Simulation summary

* Lu(SeO₃)Cl (Pnma, no. 62), at a temperature of 600 K: r²SCAN 50% thermal conductivity accumulation frequency 45 cm^-1, 90% thermal conductivity accumulation frequency 171 cm^-1
* BeAl₂S₄ (I-42m, no. 121), at a temperature of 600 K: r²SCAN 50% thermal conductivity accumulation frequency 79 cm^-1, 90% thermal conductivity accumulation frequency 177 cm^-1
* AgZrSi₂O₇ (C2, no. 5), at a temperature of 300 K: r²SCAN 50% thermal conductivity accumulation frequency 81 cm^-1, 90% thermal conductivity accumulation frequency 291 cm^-1
* Li5TaO5 (C2/c), at 300 K: r²SCAN 50% thermal conductivity accumulation frequency 60 cm^-1, 90% thermal conductivity accumulation frequency 198 cm^-1
* CaGa₂As₂ (R-3m, no. 166), at a temperature of 300 K: r²SCAN 50% thermal conductivity accumulation frequency 66 cm^-1, 90% thermal conductivity accumulation frequency 142 cm^-1
* SrMnSbF (P4/nmm, no. 129), at a temperature of 300 K: r²SCAN 50% thermal conductivity accumulation frequency 49 cm^-1, 90% thermal conductivity accumulation frequency 117 cm^-1
* double perovskite La₂NiMnO₆ (P2₁/c, no. 14), at a temperature of 600 K: r2SCAN+U 50% thermal conductivity accumulation frequency 63 cm^-1, 90% thermal conductivity accumulation frequency 271 cm^-1
* BSe (R-3m, no. 166), at a temperature of 600 K: r2SCAN+rVV10 50% thermal conductivity accumulation frequency 126 cm^-1, 90% thermal conductivity accumulation frequency 205 cm^-1
* Sr₂NH (R-3m, no. 166), at a temperature of 300 K: r²SCAN 50% thermal conductivity accumulation frequency 58 cm^-1, 90% thermal conductivity accumulation frequency 134 cm^-1
* Tm₆UO₁₂ (R-3, no. 148), at a temperature of 600 K: r²SCAN 50% thermal conductivity accumulation frequency 48 cm^-1, 90% thermal conductivity accumulation frequency 169 cm^-1
* BiCrO₃ (Pnma, no. 62), at a temperature of 300 K: r2SCAN+U 50% thermal conductivity accumulation frequency 83 cm^-1, 90% thermal conductivity accumulation frequency 350 cm^-1
* SiTeS (P2₁/c, no. 14), at a temperature of 300 K: r2SCAN+rVV10 50% thermal conductivity accumulation frequency 30 cm^-1, 90% thermal conductivity accumulation frequency 336 cm^-1